Simulation summary

HSE03+SOC predicts that TaW2 (space group Cmme) has a DOS near E_F (about ±0.2 eV) of 0.492 states/eV per atom.
LDA predicts that TaRhNi2 (space group P4/mmm) has a DOS near E_F (about ±0.2 eV) of 0.367 states/eV per atom and a mean carrier speed at the Fermi energy of 2.490 10⁵ m/s.
r2SCAN predicts that CaCd (space group No. 62) has a DOS near E_F (about ±0.2 eV) of 0.767 states/eV per atom, a Voigt–Reuss–Hill shear modulus of 13.96 GPa, an E_VRH of 36.52 GPa, a Hill-averaged Poisson ratio of 0.308, a longitudinal sound velocity v_l (polycrystalline) of 3.441 km s⁻¹ and a transverse sound velocity v_t of the polycrystalline aggregate of 1.813 km s⁻¹.
r2SCAN+rVV10 predicts that ZrPt₂S₂Se₄ (space group No. 156) (+3% [112̄0]/[11̄00] shear strain) has a DOS near E_F (about ±0.2 eV) of 0.102 states/eV per atom, an E(ε) − E(0) of 3.471 meV atom⁻¹ and a shear stress τ of 1.713 GPa.